La4Pd3Pt [Pmm2] / r2SCAN / energy above the convex hull: 1 meV atom⁻¹ / atomization energy per atom: 5.17 eV atom⁻¹ / electronic density of states at the Fermi level N(E_F): 0.71 per eV per atom / unenhanced Sommerfeld coefficient γ: 13.36 mJ/(mol K²) / ρ_calc: 8.70 g/cc / formation energy with SOC: -0.946 eV atom⁻¹
YBi2O4Se [P4/mmm] / r2SCAN / energy above the convex hull: 45 meV atom⁻¹ / atomization energy per atom: 4.73 eV atom⁻¹ / electronic density of states at the Fermi level N(E_F): 0.20 per eV per atom / unenhanced Sommerfeld coefficient γ: 3.76 mJ/(mol K²) / ρ_calc: 7.90 g/cc / formation energy with SOC: -1.805 eV atom⁻¹
AgPu2F8 [P-1] / r2SCAN+U / energy above the convex hull: 13 meV atom⁻¹ / electronic density of states at the Fermi level N(E_F): 0.88 per eV per atom / unenhanced Sommerfeld coefficient γ: 22.8 mJ/(mol K²) / ρ_calc: 8.59 g/cc / DOS at E_F with SOC: 0.91 per eV per atom
BaPd2InSn [P4/nmm] / r2SCAN / energy above the convex hull: 31 meV atom⁻¹ / atomization energy per atom: 3.88 eV atom⁻¹ / electronic density of states at the Fermi level N(E_F): 0.44 per eV per atom / unenhanced Sommerfeld coefficient γ: 5.25 mJ/(mol K²) / ρ_calc: 7.86 g/cc / formation energy with SOC: -0.697 eV atom⁻¹
Pd2AuZn2 [P4/mbm] / r2SCAN / energy above the convex hull: 84 meV atom⁻¹ / atomization energy per atom: 3.31 eV atom⁻¹ / electronic density of states at the Fermi level N(E_F): 0.28 per eV per atom / unenhanced Sommerfeld coefficient γ: 3.35 mJ/(mol K²) / ρ_calc: 11.94 g/cc / formation energy with SOC: -0.395 eV atom⁻¹
NiS [P4_2/mnm] / r2SCAN / energy above the convex hull: 26 meV atom⁻¹ / atomization energy per atom: 4.26 eV atom⁻¹ / electronic density of states at the Fermi level N(E_F): 0.66 per eV per atom / unenhanced Sommerfeld coefficient γ: 3.14 mJ/(mol K²) / ρ_calc: 4.72 g/cc [expt.: NiS (nickel arsenide structure, P63/mmc): Sommerfeld coefficient = 7.12 mJ/(mol K²) (metallic phase stabilised by non-stoichiometry); NiS (phase not stated): cohesive energy = 797 kJ/mol, or 4.13 eV per atom (heats of formation), density = 5.45 g/cm³]
La6BiAs5 [C2/m] / r2SCAN+rVV10 / energy above the convex hull: 22 meV atom⁻¹ / atomization energy per atom: 5.33 eV atom⁻¹ / electronic density of states at the Fermi level N(E_F): 0.04 per eV per atom / unenhanced Sommerfeld coefficient γ: 1.1 mJ/(mol K²) / ρ_calc: 6.42 g/cc / formation energy with SOC: -1.728 eV atom⁻¹
Sc2CoIr3Si4 [P-4m2] / r2SCAN / energy above the convex hull: 71 meV atom⁻¹ / atomization energy per atom: 6.21 eV atom⁻¹ / electronic density of states at the Fermi level N(E_F): 0.57 per eV per atom / unenhanced Sommerfeld coefficient γ: 13.4 mJ/(mol K²) / ρ_calc: 9.10 g/cc / formation energy with SOC: -0.919 eV atom⁻¹
CaMg2Cu2Sn2 [R-3m] / r2SCAN / energy above the convex hull: 58 meV atom⁻¹ / atomization energy per atom: 3.14 eV atom⁻¹ / electronic density of states at the Fermi level N(E_F): 0.21 per eV per atom / unenhanced Sommerfeld coefficient γ: 3.43 mJ/(mol K²) / ρ_calc: 5.04 g/cc / formation energy with SOC: -0.308 eV atom⁻¹
Ba2SrGaO [P4/mmm] / r2SCAN+rVV10 / energy above the convex hull: 70 meV atom⁻¹ / atomization energy per atom: 3.81 eV atom⁻¹ / electronic density of states at the Fermi level N(E_F): 0.33 per eV per atom / unenhanced Sommerfeld coefficient γ: 3.90 mJ/(mol K²) / ρ_calc: 4.98 g/cc
YNi2RhGa4 [R-3m] / r2SCAN / energy above the convex hull: 91 meV atom⁻¹ / atomization energy per atom: 4.34 eV atom⁻¹ / electronic density of states at the Fermi level N(E_F): 0.41 per eV per atom / unenhanced Sommerfeld coefficient γ: 7.84 mJ/(mol K²) / ρ_calc: 7.80 g/cc
LaRhIn [P2_1/m] / r2SCAN / energy above the convex hull: 8 meV atom⁻¹ / atomization energy per atom: 4.74 eV atom⁻¹ / electronic density of states at the Fermi level N(E_F): 0.62 per eV per atom / unenhanced Sommerfeld coefficient γ: 4.38 mJ/(mol K²) / ρ_calc: 8.50 g/cc
BaSrAg2Bi2 [P-3m1] / r2SCAN+rVV10 / energy above the convex hull: 0.0 meV atom⁻¹ / atomization energy per atom: 3.36 eV atom⁻¹ / electronic density of states at the Fermi level N(E_F): 0.006 per eV per atom / unenhanced Sommerfeld coefficient γ: 0.078 mJ/(mol K²) / ρ_calc: 7.67 g/cc / formation energy with SOC: -0.737 eV atom⁻¹
Sc2BiN [P4/nmm] / r2SCAN / energy above the convex hull: 76 meV atom⁻¹ / atomization energy per atom: 5.22 eV atom⁻¹ / electronic density of states at the Fermi level N(E_F): 0.10 per eV per atom / unenhanced Sommerfeld coefficient γ: 0.92 mJ/(mol K²) / ρ_calc: 6.69 g/cc / formation energy with SOC: -1.431 eV atom⁻¹
Pd2PtCd [Cmmm] / r2SCAN / energy above the convex hull: 7 meV atom⁻¹ / atomization energy per atom: 4.03 eV atom⁻¹ / electronic density of states at the Fermi level N(E_F): 0.62 per eV per atom / unenhanced Sommerfeld coefficient γ: 5.84 mJ/(mol K²) / ρ_calc: 13.64 g/cc / formation energy with SOC: -0.287 eV atom⁻¹
CuMgPtO4 [Imma] / r2SCAN / energy above the convex hull: 72 meV atom⁻¹ / atomization energy per atom: 4.53 eV atom⁻¹ / electronic density of states at the Fermi level N(E_F): 0.12 per eV per atom / unenhanced Sommerfeld coefficient γ: 1.96 mJ/(mol K²) / ρ_calc: 7.44 g/cc / formation energy with SOC: -1.312 eV atom⁻¹